Calculated properties

## Co5Ge2Si3 (P4/mmm, tetragonal)
MACE-MPA-0 (machine-learned potential) results
unit cell volume: 110.8 Å³
number of formula units Z: 1
volume per atom: 11.08 Å³

## Ag3Sn (Fm-3m, cubic)
DFT-PBE results
unit cell volume (16 atoms): 313.5 Å³
volume per atom: 19.60 Å³